DFT results

rigid-ion Morse (force field) gives LiAlSn2O6 (Pmm2) a cell volume V (Z = 1) of 119.5 Å³.